Simulation summary

compound  space group  case  functional  remark  result
Ba2Cu(OH)6  P21/c  -  r2SCAN shifted to the HSE06 gap  -  onset of direct absorption at 1 per μm 4.38 eV; calculated onset above band gap 0.07 eV; onset of direct absorption at 10 per μm 6.20 eV; direct absorption at 589 nm 0.00 per μm; efficiency of an ideal solar cell 0.5 μm thick by direct absorption 0.0 %
tetragonal Ba$_{2}$Rh$_{3}$AgSn$_{4}$  P-4m2, #115  -  r2SCAN  -  interband ε2 (3 eV) 6.5; interband ε2 (5 eV) 6.1
trigonal KGeAs  P3m1, #156  -  sX-LDA  -  calculated band gap 0.45 eV
TiNb3S6  P6322  -  r2SCAN  -  density 4.73 g/cm³; energy above competing phases -38 meV/atom; cohesive energy 5.64 eV/atom; states at Fermi level 0.04 per eV per atom
tetragonal Ag$_{6}$GeO$_{4}$(SO$_{4}$)  I4$_{1}$/amd, #141  -  r2SCAN  -  elongation of the equilibrium shape 1.45; flatness of the equilibrium shape 1; share of the equilibrium shape on its main form of face 53 %; mean surface energy of the equilibrium shape 0.53 J/m²; formation energy of a 5 nm particle -0.796 eV per atom; sphericity of the equilibrium shape 0.91
rhombohedral Na$_{2}$Mn$_{2}$Cl$_{3}$F$_{3}$  R32, #155  -  HSE06  -  sizes of the largest moments within atomic spheres (Mn) 4.27 μB
trigonal Cs$_{3}$RbCa$_{2}$F$_{9}$  P-3m1, #164  -  r2SCAN  -  quadrupole coupling size (Ca) 0.195 MHz; highest NQR line (Ca) 0.042 MHz
Cd3HgS2Te2  R3m  -  Stillinger-Weber (force field)  -  elastic constant C44 23.14 GPa; Poisson's ratio (Hill average) 0.290; longitudinal speed of sound in a polycrystal 3.612 km/s; transverse speed of sound in a polycrystal 1.963 km/s; elastic Debye temperature 212.0 K
chalcopyrite silver aluminum telluride  -  -0.8% (110) biaxial strain  r2SCAN  -  lowest optical phonon at the zone centre (negative if imaginary) 30.56 cm⁻¹; mean electronic relative permittivity 7.586; long-wavelength refractive index (mean over directions) 2.754
orthorhombic BaCuScTeS$_{2}$  Cmcm, #63  -  r2SCAN+rVV10 shifted to the HSE06 gap  -  calculated onset above band gap 1.17 eV; onset of direct absorption at 10 per μm 2.55 eV; direct absorption at 589 nm 0.70 per μm; efficiency of an ideal solar cell 0.5 μm thick by direct absorption 15.8 %
orthorhombic PbCdZnO$_{4}$  Imma, #74  -  r2SCAN  -  calculated band gap 0.22 eV
tetragonal CaCo$_{4}$Si$_{6}$  I-42m, #121  -  r2SCAN  -  absorption of a small sphere in water (400 to 700 nm) 7.8 μm²/μm³; absorption of a small sphere in water (700 to 1350 nm) 3.5 μm²/μm³
monoclinic RbGaCr$_{2}$O$_{8}$  C2/m, #12  -  r2SCAN  -  strongest infrared line 865 cm-1; strongest infrared line's intensity 2566 km/mol; total infrared intensity 7700 km/mol; highest polar longitudinal frequency 1043 cm-1
triclinic FrHfCl$_{14}$  P1, #1  -  r2SCAN+rVV10  -  nearest neighbours (Cl–Cl) 2.01 Å; nearest neighbours (Hf–Cl) 2.40 Å; nearest neighbours (Fr–Cl) 3.51 Å
tetragonal La$_{2}$Ni$_{3}$IrSn$_{4}$  P-4m2, #115  -  r2SCAN  -  nearest neighbours (Ni–Sn) 2.52 Å; nearest neighbours (Ir–Sn) 2.63 Å; nearest neighbours (La–Sn) 3.36 Å
monoclinic Na$_{3}$UV$_{2}$S$_{6}$  C2/m, #12  -  r2SCAN  -  field gradient Vzz (V) -0.42 ×10²¹ V/m²; field gradient's asymmetry (V) 0.05; quadrupole coupling size (V) 0.523 MHz; highest NQR line (V) 0.112 MHz
Ag2BeSiSe4  I-4  Ni on Be's site, in the growth that favours it most  r2SCAN with HSE06 band edges  -  formation energy with Fermi level at valence band top (charge +1) -0.12 eV; formation energy with Fermi level at valence band top (charge 0) 0.27 eV; formation energy with Fermi level at valence band top (charge -1) 1.95 eV; formation energy with Fermi level at valence band top (charge -2) 4.66 eV
hexagonal YNi$_{4}$Cu  P-6m2, #187  -  r2SCAN  -  electrons per atom (filled shells, Y 4d) 2.3; band centre from the Fermi level (filled shells, Y 4d) -2.90 eV; electrons per atom (filled shells, Ni 3d) 8.9; band centre from the Fermi level (filled shells, Ni 3d) -1.93 eV; electrons per atom (filled shells, Cu 3d) 9.7; band centre from the Fermi level (filled shells, Cu 3d) -3.42 eV
orthorhombic TiNbAuAl  Pmmm, #47  -  r2SCAN  -  states at the Fermi level 0.68 per eV per atom
Li2CuW2O8  P-1  (2-10) surface, ending in O (out of CuO4) over LiO2, W, CuO3 (out of CuO4) and W, from the bulk band edges  HSE06  -  surface ionization energy 8.97 eV
TiV7O12  P1  -  r2SCAN+U  without LO-TO splitting  highest zone-center phonon 657 cm⁻¹
tetragonal LaSbOTe$_{2}$  P4/nmm, #129  -  r2SCAN+rVV10  -  states at the Fermi level 0.017 per eV per atom
rhombohedral LiPrCo$_{26}$Ni$_{14}$Al$_{4}$B$_{12}$  R3m, #160  -  r2SCAN  -  shear modulus 97 GPa; Young's modulus 252 GPa
monoclinic Ru(TeO$_{3}$)$_{2}$  P2$_{1}$/c, #14  -  r2SCAN  -  shear modulus 16.3 GPa; Young's modulus 41.7 GPa; Poisson ratio 0.28; density 5.13 g/cm³; hydrostatic bulk modulus 28.2 GPa; universal anisotropy index 6.0